Ra3SrSe4 in Cmmm by r2SCAN+rVV10 -> unit-cell volume 594.6 Å³, number of formula units Z 2